At the r²SCAN level, CoPt2 (P-3m1) shows a magnetic moment per formula unit of 0.00 μB.

At the BEEF-vdW level, CsIr<sub>2</sub>Al<sub>9</sub> (P6/mmm, #191) shows a magnetic moment per formula unit of 0.00 μB.

According to PBE, TiSi<sub>2</sub>C<sub>2</sub>Sn (P3m1, #156) has a net moment per formula unit of 0.10 μB.

According to r²SCAN, PuBe<sub>4</sub>H<sub>12</sub> (Im-3, #204) has a total magnetic moment per formula unit of 0.00 μB.

According to PBEsol, MnFePt<sub>2</sub>Ni<sub>4</sub> (Pmm2, #25) (remark: another spin order may be lower) has a magnetic moment per formula unit of 9.66 μB.

At the r2SCAN+rVV10 level, BaCuSiTe<sub>3</sub> (Pc, #7) shows a net magnetic moment of 0.00 μB per formula unit.

According to r²SCAN, La2HfN3 (Immm) has a magnetic moment of 0.00 μB per formula unit.

According to r2SCAN+rVV10, K3VO3S (P21/m) has a magnetic moment of 0.00 μB/formula unit.

At the r²SCAN level, NiPt<sub>6</sub>Zn<sub>5</sub> (Immm, #71) shows a total magnetic moment of 0.00 μB per formula unit.

At the LAK level, VF<sub>3</sub> (R-3c, #167) shows a total spin moment of 2.0 μB per formula unit.

At the r²SCAN level, Ba<sub>2</sub>Ti<sub>3</sub>O<sub>8</sub> (Pmmn, #59) shows a net magnetic moment of 0.00 μB per formula unit.

At the r²SCAN level, TaCO<sub>4</sub> (P2<sub>1</sub>/c, #14) shows a net magnetic moment of 0.00 μB per formula unit.